r2SCAN+U predicts that TiCl₂ [P3̄m1] has a unit cell volume (Z = 1) of 73.26 Å³ and a volume per atom of 24.42 Å³.

r²SCAN gives LaSi₁₀ [P6₃/mmc] a unit cell volume (22 atoms) of 378.6 Å³ and a volume per atom of 17.21 Å³.

r²SCAN gives CrMoN₂ [P1̄] a unit cell volume of 151.7 Å³ and a number of atoms in the cell of 16.

r2SCAN+rVV10 gives Th2FeP2 [P63/mmc] a unit cell volume (10 atoms) of 210.0 Å³ and a volume per atom of 21.00 Å³.

r2SCAN+D3(BJ) gives LiZn2InO4 [I-42m] a unit cell volume of 193.6 Å³, a number of formula units Z of 2 and a volume per atom of 12.10 Å³.

r²SCAN gives AgCu4(AsO4)3 [C2/c] a unit cell volume of 971.2 Å³, a number of atoms in the cell of 80 and a volume per atom of 12.14 Å³.

GGA-PBE gives SnSi₅C₃Ge₃ [P3m1] a unit cell volume (Z = 1) of 202.7 Å³.

GGA-PBEsol gives InAlAsBi [Pmm2] a unit cell volume (Z = 1) of 118.8 Å³.

PET-OMAD-S (machine-learned potential) predicts that anatase (TiO₂) has a unit cell volume of 135.6 Å³, a number of atoms in the cell of 12 and a volume per atom of 11.30 Å³.

r²SCAN gives LiLuTl₂ [P4/mmm] a unit cell volume (4 atoms) of 91.36 Å³ and a volume per atom of 22.84 Å³.

optPBE-vdW gives SrScIn [P4/nmm] a unit cell volume (Z = 2) of 193.7 Å³.

HSE06+D3 gives TeS₂ [R3̄m] a unit cell volume (hexagonal axes) of 211.4 Å³ and a number of formula units Z of 3.

PBE+D3 gives cinnabar HgTe a unit cell volume (Z = 3) of 183.1 Å³ and a volume per atom of 30.52 Å³.

optB86b-vdW predicts that LiOH [P3₁12] has a unit cell volume (9 atoms) of 66.06 Å³ and a volume per atom of 7.340 Å³.

GGA-PBEsol gives CuInS2 [Aem2] (remark: doubtful: it relaxed to a cell whose proportions differ from the given one's by over 8%) a unit cell volume (32 atoms) of 666.4 Å³.

PET-OMat-S (machine-learned potential) gives NiO [R3̄m] a unit cell volume (hexagonal axes, Z = 3) of 56.59 Å³.